Computed values

r²SCAN run on orthorhombic Co5CaSi3 in Cmcm finished: electrons per atom (filled shells, Co 3d) = 7.9, band centre from the Fermi level (filled shells, Co 3d) = -2.47 eV, electrons per atom (filled shells, Si 3p) = 3.2, band centre from the Fermi level (filled shells, Si 3p) = -3.85 eV
r²SCAN run on triclinic Cu3Pd6Ni2 in P-1 finished: electrons per atom (filled shells, Ni 3d) = 8.7, band centre from the Fermi level (filled shells, Ni 3d) = -2.22 eV, electrons per atom (filled shells, Pd 4d) = 9.4, band centre from the Fermi level (filled shells, Pd 4d) = -2.84 eV, electrons per atom (filled shells, Cu 3d) = 9.8, band centre from the Fermi level (filled shells, Cu 3d) = -2.31 eV
r2SCAN+U run on monoclinic NiBiCa2O6 in P2_1/m finished: electrons per atom (filled shells, O 2p) = 5.1, band centre from the Fermi level (filled shells, O 2p) = -2.30 eV
r2SCAN+rVV10 run on C12H11CuIN3S2 in P-1 finished: electrons per atom (filled shells, H 1s) = 0.6, band centre from the valence band top (filled shells, H 1s) = -7.24 eV, electrons per atom (filled shells, S 3p) = 3.7, band centre from the valence band top (filled shells, S 3p) = -4.70 eV, electrons per atom (filled shells, I 5p) = 5.6, band centre from the valence band top (filled shells, I 5p) = -2.42 eV
r²SCAN run on hexagonal Zn3Ru2Ca in P6/mmm finished: electrons per atom (filled shells, Ru 4d) = 8.0, band centre from the Fermi level (filled shells, Ru 4d) = -1.81 eV, electrons per atom (filled shells, Zn 3d) = 10, band centre from the Fermi level (filled shells, Zn 3d) = -7.14 eV
r²SCAN run on tetragonal InPd4La2As3 in P-4m2 finished: electrons per atom (filled shells, La 5d) = 2.1, band centre from the Fermi level (filled shells, La 5d) = -2.54 eV, electrons per atom (filled shells, La 4f) = 0.2, band centre from the Fermi level (filled shells, La 4f) = -1.95 eV, electrons per atom (filled shells, Pd 4d) = 9.3, band centre from the Fermi level (filled shells, Pd 4d) = -3.33 eV
r²SCAN run on monoclinic Bi2In5Mg12 in C2/m finished: electrons per atom (filled shells, In 5s) = 1.6, band centre from the Fermi level (filled shells, In 5s) = -5.37 eV, electrons per atom (filled shells, In 5p) = 3.1, band centre from the Fermi level (filled shells, In 5p) = -2.54 eV, electrons per atom (filled shells, Bi 6s) = 1.9, band centre from the Fermi level (filled shells, Bi 6s) = -11.20 eV
r²SCAN run on IrB3 in P-6m2 finished: electrons per atom (filled shells, Ir 5d) = 7.7, band centre from the Fermi level (filled shells, Ir 5d) = -4.45 eV, electrons per atom (filled shells, B 2p) = 2.4, band centre from the Fermi level (filled shells, B 2p) = -6.61 eV
r²SCAN run on monoclinic YLaLi2Se4 in P2/m finished: electrons per atom (filled shells, La 5d) = 1.8, electrons per atom (filled shells, La 4f) = 0.2, band centre from the valence band top (filled shells, La 4f) = -1.02 eV, electrons per atom (filled shells, Y 4d) = 1.8, electrons per atom (filled shells, Se 4p) = 4.9, band centre from the valence band top (filled shells, Se 4p) = -1.64 eV
r²SCAN run on BaZnGaGe2 in I-4m2 finished: electrons per atom (filled shells, Ga 4p) = 2.2, band centre from the Fermi level (filled shells, Ga 4p) = -4.41 eV, electrons per atom (filled shells, Ge 4s) = 1.5, band centre from the Fermi level (filled shells, Ge 4s) = -8.97 eV, electrons per atom (filled shells, Ge 4p) = 3.3, band centre from the Fermi level (filled shells, Ge 4p) = -3.35 eV
r²SCAN run on rhombohedral Sr7SnB6O18 in R-3 finished: electrons per atom (filled shells, Sn 5s) = 0.7, band centre from the valence band top (filled shells, Sn 5s) = -7.62 eV, electrons per atom (filled shells, Sn 5p) = 1.0, band centre from the valence band top (filled shells, Sn 5p) = -5.13 eV, electrons per atom (filled shells, B 2p) = 1.1, band centre from the valence band top (filled shells, B 2p) = -3.93 eV
r²SCAN run on ScZr2InB in P4/mmm finished: electrons per atom (filled shells, In 5p) = 2.7, band centre from the Fermi level (filled shells, In 5p) = -1.77 eV, electrons per atom (filled shells, B 2p) = 2.6, band centre from the Fermi level (filled shells, B 2p) = -2.08 eV